DFT results

ordered InP0.2As0.8 (space group No. 139); PBEsol; volume of the unit cell: 442.6 Å³; number of atoms in the cell: 20; volume per atom: 22.13 Å³
B2S2O9 (space group No. 5); rev-vdW-DF2; cell volume: 278.2 Å³; number of atoms in the cell: 26
intermetallic TiAuCu2 (space group No. 225); PET-OMat-S (machine-learned potential); volume of the conventional unit cell: 227.4 Å³; number of atoms in the cell: 16; volume per atom: 14.21 Å³
Bi2SnS4 (space group Pnma); r2SCAN; cell volume (Z = 4): 745.4 Å³
K2PtAs2 (space group Cmcm); r2SCAN+rVV10; unit cell volume: 545.8 Å³; number of atoms in the cell: 20
Zr4TiN (zirconium titanium nitride) (space group No. 15); r2SCAN; unit cell volume: 460.3 Å³; number of atoms in the cell: 24
In4Ga2As2PSb3 (space group No. 5); PET-MAD-S 1.6 (machine-learned potential); cell volume (Z = 2): 693.6 Å³; volume per atom: 28.90 Å³
Cu2HgSnSTe3 (space group No. 8); PET-OMAD-S (machine-learned potential); volume of the conventional unit cell (Z = 2): 434.6 Å³
ZrSiC2 (space group P63mc); PBEsol; unit cell volume: 105.6 Å³; number of atoms in the cell: 8; volume per atom: 13.20 Å³
ordered Ga0.5Al0.5Sb0.625As0.375 (space group No. 156); PET-MAD-S 1.6+D3(BJ) (machine-learned potential); unit cell volume: 421.1 Å³; number of atoms in the cell: 16
ordered Sn0.5Ge0.5TiO4 (space group No. 47); MACE-MPA-0 (machine-learned potential); unit cell volume: 131.5 Å³; number of atoms in the cell: 12; volume per atom: 10.96 Å³
Eu2MgPBr3 (space group No. 164); r2SCAN+rVV10; unit cell volume: 423.2 Å³; number of formula units Z: 2